Calculated properties

r2SCAN predicts that monoclinic Ta$_6$S (remark: metallic, and in good metals electrons carry most of the heat) has a K/G of 2.49, a P-wave velocity V$_P$ of 4.55 km/s, a transverse sound velocity of 2.33 km/s, an average acoustic velocity of 2.61 km/s, a T$_D$ of 299 K and a κ$_L$,min of 0.76 W/m-K. r2SCAN predicts that BaAu$_2$As$_2$ in P2$_1$/m, no. 11 (remark: metallic, and in good metals electrons carry most of the heat) has a K/G of 3.25, a P-wave velocity V$_P$ of 3.31 km/s, a transverse sound velocity of 1.55 km/s, an average acoustic velocity of 1.74 km/s, a T$_D$ of 182 K and a κ$_L$,min of 0.44 W/m-K. r2SCAN predicts that YF3 in P-3c1 has a K/G of 2.34, a P-wave velocity V$_P$ of 6.39 km/s, a transverse sound velocity of 3.33 km/s, an average acoustic velocity of 3.73 km/s, a T$_D$ of 492 K and a κ$_L$,min of 1.4 W/m-K. r2SCAN predicts that Al8Cu4Ho in No. 139 (remark: metallic, and in good metals electrons carry most of the heat) has a K/G of 1.57, a P-wave velocity V$_P$ of 6.24 km/s, a transverse sound velocity of 3.66 km/s, an average acoustic velocity of 4.06 km/s, a T$_D$ of 491 K and a κ$_L$,min of 1.2 W/m-K. r2SCAN predicts that Al$_2$(B$_3$O$_7$)(OH) in Pnma, no. 62 has a K/G of 1.82, a P-wave velocity V$_P$ of 5.95 km/s, a transverse sound velocity of 3.36 km/s, an average acoustic velocity of 3.73 km/s, a T$_D$ of 479 K and a κ$_L$,min of 1.3 W/m-K. r²SCAN+rVV10 predicts that SrGeSe$_2$ in C2/c, no. 15 has a K/G of 1.98, a P-wave velocity V$_P$ of 3.57 km/s, a transverse sound velocity of 1.96 km/s, an average acoustic velocity of 2.19 km/s, a T$_D$ of 214 K and a κ$_L$,min of 0.45 W/m-K. r2SCAN gives La$_2$IrPd in P2$_1$/m, no. 11 (remark: metallic, and in good metals electrons carry most of the heat) a K/G of 3.61, a P-wave velocity V$_P$ of 3.36 km/s, a transverse sound velocity of 1.51 km/s, an average acoustic velocity of 1.70 km/s, a T$_D$ of 174 K and a κ$_L$,min of 0.42 W/m-K. r²SCAN+rVV10 predicts that BaS$_3$ in P2$_1$2$_1$2, no. 18 has a K/G of 1.67, a P-wave velocity V$_P$ of 4.17 km/s, a transverse sound velocity of 2.41 km/s, an average acoustic velocity of 2.67 km/s, a T$_D$ of 267 K and a κ$_L$,min of 0.56 W/m-K. r2SCAN gives Y$_3$MgAg$_3$In$_2$ in Amm2, no. 38 (remark: metallic, and in good metals electrons carry most of the heat) a K/G of 2.54, a P-wave velocity V$_P$ of 4.06 km/s, a transverse sound velocity of 2.06 km/s, an average acoustic velocity of 2.31 km/s, a T$_D$ of 241 K and a κ$_L$,min of 0.56 W/m-K. r²SCAN+rVV10 predicts that CdMoTeO$_6$ in P$\bar{4}$2$_1$m, no. 113 has a K/G of 2.56, a P-wave velocity V$_P$ of 4.23 km/s, a transverse sound velocity of 2.14 km/s, an average acoustic velocity of 2.40 km/s, a T$_D$ of 298 K and a κ$_L$,min of 0.82 W/m-K. r²SCAN+rVV10 predicts that Ba$_3$AlP$_3$ in Cmce, no. 64 has a K/G of 2.17, a P-wave velocity V$_P$ of 4.18 km/s, a transverse sound velocity of 2.23 km/s, an average acoustic velocity of 2.49 km/s, a T$_D$ of 238 K and a κ$_L$,min of 0.50 W/m-K. r2SCAN gives Sc3Mg2Cu in P4/mmm (remark: metallic, and in good metals electrons carry most of the heat) a K/G of 1.90, a P-wave velocity V$_P$ of 5.57 km/s, a transverse sound velocity of 3.10 km/s, an average acoustic velocity of 3.45 km/s, a T$_D$ of 370 K and a κ$_L$,min of 0.85 W/m-K. r²SCAN+U predicts that MgFeP4O12 in C2/c has a K/G of 1.62, a P-wave velocity V$_P$ of 6.43 km/s, a transverse sound velocity of 3.74 km/s, an average acoustic velocity of 4.15 km/s, a T$_D$ of 540 K and a κ$_L$,min of 1.5 W/m-K. r2SCAN gives CoRh2Pt in P4/mmm (remark: metallic, and in good metals electrons carry most of the heat) a K/G of 1.99, a P-wave velocity V$_P$ of 5.44 km/s, a transverse sound velocity of 2.99 km/s, an average acoustic velocity of 3.33 km/s, a T$_D$ of 415 K and a κ$_L$,min of 1.1 W/m-K. r²SCAN+rVV10 gives C$_{10}$H$_9$ClN$_2$O in P$\bar{1}$, no. 2 a K/G of 2.45, a P-wave velocity V$_P$ of 3.62 km/s, a transverse sound velocity of 1.86 km/s, an average acoustic velocity of 2.08 km/s, a T$_D$ of 291 K and a κ$_L$,min of 0.90 W/m-K. r²SCAN+rVV10 predicts that CsGd$_2$Ag$_3$Te$_5$ in Cmcm, no. 63 has a K/G of 1.95, a P-wave velocity V$_P$ of 3.05 km/s, a transverse sound velocity of 1.68 km/s, an average acoustic velocity of 1.88 km/s, a T$_D$ of 177 K and a κ$_L$,min of 0.36 W/m-K.